Simulation summary

At the r2SCAN level, CaLu₂S₄ in Pnma shows a volume of the unit cell of 634.8 Å³ and a number of atoms in the cell of 28. According to r2SCAN, Sc3Co2Ge3 in Cmcm has a volume of the unit cell (Z = 4) of 527.0 Å³. At the r2SCAN+U level, Ni₆In₂O₉ in R-3 shows a volume of the unit cell (hexagonal axes) of 531.4 Å³ and a number of atoms in the cell of 51. According to r2SCAN, Rb₂FBr in P4/mbm has a volume of the unit cell (8 atoms) of 244.1 Å³ and a volume per atom of 30.51 Å³. According to PBEsol, LiHg2 in P6/mmm has a volume of the unit cell (Z = 1) of 62.34 Å³. According to MACE-MPA-0 (machine-learned potential), CoSc₂SnO₆ in P-6m2 has a volume of the unit cell of 124.2 Å³ and a number of formula units Z of 1. According to RPBE, Al3NPAs in P3m1 has a volume of the unit cell of 110.8 Å³ and a number of atoms in the cell of 6. At the r2SCAN level, LaY2Mg in Immm shows a volume of the unit cell (Z = 2) of 257.4 Å³ and a volume per atom of 32.17 Å³. At the r2SCAN level, ferrous thiocyanate in C2/m shows a volume of the unit cell of 242.6 Å³, a number of formula units Z of 2 and a volume per atom of 17.33 Å³. According to N12, Rb₂AuBr₃Cl in Amm2 has a volume of the unit cell of 527.8 Å³ and a number of atoms in the cell of 14. According to SevenNet-0 (machine-learned potential), Co₅Al₂ in R-3m has a volume of the unit cell (hexagonal axes, Z = 3) of 239.8 Å³. According to PBEsol, Sn₂InN in R3m has a volume of the unit cell (hexagonal axes) of 244.7 Å³ and a number of formula units Z of 3. According to PBEsol, Zr3NbCu2 in P4/mmm has a volume of the unit cell of 106.8 Å³ and a number of formula units Z of 1. At the r2SCAN level, Th₂Pb in I4/mmm shows a volume of the unit cell of 385.1 Å³, a number of formula units Z of 4 and a volume per atom of 32.09 Å³. At the HISS level, MnGaGe in P4/nmm (remark: doubtful) shows a volume of the unit cell (6 atoms) of 106.8 Å³. At the r2SCAN level, Au₂InSn₂Si₃ in P3m1 shows a volume of the unit cell of 368.0 Å³, a number of formula units Z of 2 and a volume per atom of 23.00 Å³. At the SCAN level, InB3P4 in P-43m shows a volume of the unit cell of 117.9 Å³ and a number of formula units Z of 1. At the LDA level, MoTi3V2N6 in Pmm2 shows a volume of the unit cell (Z = 1) of 107.9 Å³ and a volume per atom of 8.991 Å³. At the r2SCAN+U level, Na₂MgMnF₆ in Pna2₁ shows a volume of the unit cell (Z = 4) of 474.8 Å³ and a volume per atom of 11.87 Å³. According to r2SCAN, KLuMg₆S₈ in R-3m has a volume of the unit cell (hexagonal axes) of 1118 Å³ and a number of atoms in the cell of 48. At the PET-OMat-S (machine-learned potential) level, WNbAl₁₀ in P312 shows a volume of the unit cell (Z = 1) of 190.0 Å³ and a volume per atom of 15.84 Å³. At the r2SCAN level, LiNpO₄ in Cmmm shows a volume of the unit cell (12 atoms) of 145.4 Å³. At the PBEsol level, InBiGaAlSb₄ in C2 shows a volume of the unit cell (16 atoms) of 538.1 Å³. At the r2SCAN level, K₂Cu₅Te₅ in Cmcm shows a volume of the unit cell (48 atoms) of 1242 Å³.